First-principles data

We ran PBEsol on YSc3AlN5 (R3m, no. 160) and found that its volume of the unit cell (hexagonal axes, 30 atoms) is 336.7 Å³ and its volume per atom is 11.22 Å³.
When Li3TaSe2Te2 (Cmm2) is calculated with PBEsol, the volume of the unit cell (16 atoms) is 513.3 Å³.
We ran CHGNet 0.3.0 (machine-learned potential) on MoO3 (Cc, no. 9) (remark: doubtful) and found that its volume of the unit cell is 237.5 Å³ and its number of formula units Z is 4.
When Ge2ZrTiO8 (Imm2, no. 44) is calculated with PBEsol, the volume of the unit cell is 252.7 Å³ and the number of formula units Z is 2.
When CaSn3O4 (P-62c, no. 190) is calculated with r²SCAN, the volume of the unit cell is 275.4 Å³ and the number of atoms in the cell is 16.
We ran SevenNet-0 (machine-learned potential) on CrAlF6 (R-3, no. 148) and found that its volume of the unit cell (hexagonal axes) is 295.4 Å³ and its number of atoms in the cell is 24.
We ran r2SCAN+rVV10 on CsBa3I6 (P21/m, no. 11) and found that its volume of the unit cell is 954.2 Å³, its number of formula units Z is 2 and its volume per atom is 47.71 Å³.
We ran HSE06 on Ba3AsN (P63/m, no. 176) and found that its volume of the unit cell (10 atoms) is 309.6 Å³.
When RuPdNi2Ge4 (Pm, no. 6) is calculated with MACE-MPA-0 (machine-learned potential), the volume of the unit cell (Z = 1) is 118.9 Å³.
We ran EAM (force field) on TiW6 (Fmmm, no. 69) and found that its volume of the unit cell (Z = 4) is 450.5 Å³ and its volume per atom is 16.09 Å³.
When GeSi2N4 (P21/m, no. 11) is calculated with MACE-MPA-0 (machine-learned potential), the volume of the unit cell (Z = 2) is 157.5 Å³.
When Lu2InGaSe6 (P-6m2, no. 187) is calculated with PET-OMAD-S+D3(BJ) (machine-learned potential), the volume of the unit cell is 254.2 Å³ and the number of formula units Z is 1.